{"compound": "AgRu2(P2O7)2", "space_group": "#2", "method": "r2SCAN", "elastic stiffness constant C11 [GPa]": 153, "elastic stiffness constant C12 [GPa]": 62.6, "elastic stiffness constant C13 [GPa]": 60.1, "elastic stiffness constant C22 [GPa]": 155, "elastic stiffness constant C23 [GPa]": 74.8, "elastic stiffness constant C33 [GPa]": 106}
{"compound": "Hf2PdZn", "space_group": "#123", "method": "r2SCAN", "magnitude of CQ(Pd) [MHz]": 107, "position of the highest-frequency peak in the palladium NQR spectrum [MHz]": 32.2, "Vzz(Zn) [×10²¹ V/m²]": 1.27, "ηQ(Zn)": 0.00, "magnitude of CQ(Zn) [MHz]": 3.73, "position of the highest-frequency peak in the zinc NQR spectrum [MHz]": 1.12}
{"compound": "IrGa", "space_group": "#12", "method": "r2SCAN", "DOS(EF) (with SOC) [per eV per atom]": 0.62}
{"compound": "Ga2AlN2As", "space_group": "#156", "method": "LDA", "density of states N(E) averaged over approximately EF ± 0.2 eV [states/eV per atom]": 0.185}
{"compound": "C14H8Ag2N8", "space_group": "#2", "method": "r2SCAN+rVV10", "nearest-neighbour bond length d(C–H) [Å]": 1.08, "nearest-neighbour bond length d(C–N) [Å]": 1.17, "minimum C–C interatomic distance [Å]": 1.38, "nearest-neighbour bond length d(Ag–N) [Å]": 2.11}
{"compound": "VMn3Co8Si4", "space_group": "#221", "method": "r2SCAN", "shear modulus of elasticity [GPa]": 126, "elastic modulus (E) [GPa]": 319}
{"compound": "ZrNbFe2", "space_group": "Fm-3m", "method": "r2SCAN", "lightness (L*)": 81, "CIELAB a*": 0.00, "color parameter b*": 0.00, "chroma in the CIE L*a*b* colour space": 0.00}
{"compound": "RbSm2CuSe4", "space_group": "#63", "method": "r2SCAN+rVV10", "root-mean-square displacement of Rb along one axis at 0 K [Å]": 0.051, "root-mean-square displacement of Sm along one axis at 0 K [Å]": 0.036, "root-mean-square displacement of Cu along one axis at 0 K [Å]": 0.052, "root-mean-square displacement of Se along one axis at 0 K [Å]": 0.043}
{"compound": "Ni2GaAl2", "space_group": "#164", "method": "r2SCAN", "lightness (L*)": 73, "CIELAB a*": 3, "color parameter b*": 5, "chroma in the CIE L*a*b* colour space": 6}
{"compound": "Zr2Fe2Ir2GaAl", "space_group": "#115", "method": "r2SCAN", "imaginary part of the dielectric constant due to interband transitions at 3 eV": 19, "imaginary part of the dielectric constant due to interband transitions at 5 eV": 13}
{"compound": "Zr3Ti2Zn", "space_group": "#123", "method": "PET-OMAD-S (machine-learned potential)", "cell volume per atom [A^3/atom]": 19.1}
{"compound": "tetragonal chalcocite (Cu2S)", "system": "Cu_i defect, in the growth environment that most promotes this defect", "method": "r2SCAN with HSE06 band edges", "defect formation energy at mid-gap [eV]": 1.05}